Computed values

We ran DFT-r2SCAN on antifluorite K2PtCl6 in Fm-3m and found that its volume of the conventional unit cell is 934.5 Å³, its number of atoms in the cell is 36 and its volume per atom is 25.96 Å³.